Computed values

DFT (PBEsol) predicts that KRbAl2S4 [Pm, #6] (remark: doubtful) has a hole mass (harmonic mean over directions) of 2.494 m_e.
DFT (r2SCAN) gives Ba2MgHgO4 [P2/m, #10] (remark: doubtful) a hole mass (harmonic mean over directions) of 1.403 m_e.
DFT (PBEsol) predicts that La2ZnO4 [I4/mmm, #139] has a hole mass (harmonic mean over directions) of 0.721 m_e, a shear modulus (Hill average) of 57.34 GPa, a Young's modulus (Hill average) of 150.8 GPa, an elastic constant C11 of 228.9 GPa and an elastic constant C12 of 162.0 GPa.
DFT (r2SCAN) predicts that Sr4Sb2O [I4mm] has a hole mass (harmonic mean over directions) of 0.323 m_e, a shear modulus (Hill average) of 28.24 GPa, a Young's modulus (Hill average) of 69.08 GPa, an elastic constant C11 of 93.21 GPa and an elastic constant C12 of 21.36 GPa.
DFT (PBEsol) predicts that Al2Ga2SnAs2Se [C2, #5] (remark: doubtful) has a hole mass (harmonic mean over directions) of 0.202 m_e.
WC gives Cs2NaLuI6 [Fm-3m] (remark: doubtful) a hole mass (harmonic mean over directions) of 1.051 m_e.
DFT (LDA) gives ZnHgSe2 [P21/m] a hole mass (harmonic mean over directions) of 0.107 m_e, a shear modulus (Hill average) of 11.15 GPa, a Young's modulus (Hill average) of 29.36 GPa and a Poisson's ratio (Hill average) of 0.316.
DFT (PBEsol) gives SrCaMgPAs [Cmc21, #36] (ε_biax = +2.4% in the (100) plane) a hole mass (harmonic mean over directions) of 0.415 m_e, an energy relative to the unstrained cell of 7.123 meV/atom and a mean in-plane stress, positive in tension of 1.894 GPa.
DFT (r2SCAN) predicts that CsHSe [Ama2, #40] has a hole mass (harmonic mean over directions) of 1.259 m_e, a shear modulus (Hill average) of 4.62 GPa, a Young's modulus (Hill average) of 12.07 GPa, a Poisson's ratio (Hill average) of 0.304 and a longitudinal speed of sound in a polycrystal of 2.170 km/s.
DFT (r2SCAN) gives MgCd3S3Se [Fmmm, #69] a hole mass (harmonic mean over directions) of 0.635 m_e and an energy relative to the Pmmm order of -5.184 meV/atom.
PBEsol+D3(BJ) gives In2Ga4SeS5 [Cm] (+5.4% shear strain between [010] and [100]) a hole mass (harmonic mean over directions) of 0.318 m_e.
DFT (LDA) gives ordered Ga0.5Al0.5P [P3m1, #156] (ε_biax = -1% in the (0001) plane) a hole mass (harmonic mean over directions) of 0.320 m_e, an energy relative to the unstrained cell of 2.679 meV/atom and a mean in-plane stress, positive in tension of -2.097 GPa.
r2SCAN+D3(BJ) gives SrCaP4O8 [Cm] a hole mass (harmonic mean over directions) of 1.199 m_e and a median energy of the optical transitions of 8.436 eV.
HSE06+D3(BJ) gives In2Ga2STe2Se [Pm, #6] a hole mass (harmonic mean over directions) of 0.269 m_e, a shear modulus (Hill average) of 17.99 GPa, a Young's modulus (Hill average) of 45.15 GPa, a highest zone-centre vibration of the computed cell of 296.8 cm⁻¹, an energy of mixing from In2Ga2SSe3 and In2Ga2STe3 in the Pm structure of -2.897 meV/atom and a Poisson's ratio (Hill average) of 0.255.
DFT (PBEsol) predicts that NaAlSbH [P63mc, #186] has a hole mass (harmonic mean over directions) of 0.264 m_e, a shear modulus (Hill average) of 18.74 GPa, a Young's modulus (Hill average) of 46.19 GPa, an elastic constant C11 of 75.34 GPa and an elastic constant C12 of 24.31 GPa.
hybrid DFT (HSE06) gives tetragonal CaTiO3 [I4/mcm] (+2.4% uniaxial strain along [100], other dimensions held) (remark: doubtful) a hole mass (harmonic mean over directions) of 1.710 m_e.
DFT (r2SCAN) predicts that Th4N2Sb2SO [C222] has a hole mass (harmonic mean over directions) of 0.302 m_e and a median energy of the optical transitions of 3.187 eV.
r2SCAN+D3(BJ)-ATM gives Au2GaAlO4 [Pmma, #51] a hole mass (harmonic mean over directions) of 0.647 m_e.
r2SCAN+D3(BJ)-ATM predicts that RuBiSe [P21/c, #14] has a hole mass (harmonic mean over directions) of 0.584 m_e.
r2SCAN+D3(BJ) predicts that La2HfZrN2O4 [C2, #5] has a hole mass (harmonic mean over directions) of 1.239 m_e, a highest zone-centre vibration of the computed cell of 834.9 cm⁻¹ and an energy of mixing from LaHfNO2 and LaZrNO2 in the I212121 structure of 0.065 meV/atom.
MS1 predicts that Ag3AuSe2 [R-3m, #166] has a hole mass (harmonic mean over directions) of 0.627 m_e.
SCAN predicts that Y2GaAlN4 [I-4, #82] (in the unit cell of In2GaAlN4) (remark: doubtful) has a hole mass (harmonic mean over directions) of 1.820 m_e.
WC predicts that Cu2NbVO6 [R3] (-4.5% uniaxial strain along [0001]) (remark: doubtful) has a hole mass (harmonic mean over directions) of 2.683 m_e.
r2SCAN+D3(BJ) predicts that NbIO4F2 [P1, #1] (remark: doubtful) has a hole mass (harmonic mean over directions) of 1.337 m_e.